Task: estimate the r²SCAN result for Ba4Ir6O19 (I23).
Answer: volume of the conventional unit cell 839.8 Å³ and number of atoms in the cell 58

Q: What does MS-B86bl give for GaAlNP (P3m1)?
A: The volume of the conventional unit cell (4 atoms) is 63.27 Å³.

Task: estimate the MACE-MPA-0 (machine-learned potential) result for Ir5Ni3 (I-4m2).
Answer: volume of the conventional unit cell (Z = 2) 213.4 Å³ and volume per atom 13.34 Å³

Task: estimate the HSE result for ordered Cd0.6Hg0.4S (Imm2).
Answer: volume of the conventional unit cell (20 atoms) 515.2 Å³

Task: estimate the LAK result for Rb2GeBr2I2 (I4/mmm).
Answer: volume of the conventional unit cell (Z = 2) 564.3 Å³

Task: estimate the r2SCAN+D4 result for rutile MgF2 (P42/mnm).
Answer: volume of the conventional unit cell 64.64 Å³, number of atoms in the cell 6 and volume per atom 10.77 Å³

Task: estimate the SevenNet-0 (machine-learned potential) result for FeCo7 (P4/mmm).
Answer: volume of the conventional unit cell 87.31 Å³ and number of atoms in the cell 8

Task: estimate the r2SCAN+rVV10+SOC result for Cd2Hg4STe5 (P3m1).
Answer: volume of the conventional unit cell (12 atoms) 394.0 Å³